With r2SCAN meta-GGA, we obtain for Ga₄Zn₃NiSr₂ (space group P-4m2, #115) a main component Vzz of the EFG tensor at Sr of 1.02 ×10²¹ V/m², an EFG asymmetry (Sr) of 0.72, a magnitude of e²qQ/h at the Sr site of 7.52 MHz, a highest Sr NQR frequency of 1.20 MHz and a main component Vzz of the EFG tensor at Ni of 0.01 ×10²¹ V/m². With r2SCAN meta-GGA, we obtain for amorphous Ni66B15P11Si8 (remark: a learned potential made the glass; this method failed its lab check) a sum of electronic and vibrational thermal conductivities at 300 K of 5.51 W/m·K, a κel(300 K) of 4.72 W/m·K and a vibrational contribution to the thermal conductivity at 300 K of 0.80 W/m·K. With r2SCAN meta-GGA, we obtain for Zn₄AuCuPt₂La₂ (space group P-4m2, #115) a V/N of 19.4 Å3/atom. With r2SCAN meta-GGA, we obtain for Al₂Ga₂ScSr (space group P-3m1, #164) a position of the reflectivity dip of 410 nm and a minimum reflectance of the dip of 45 %.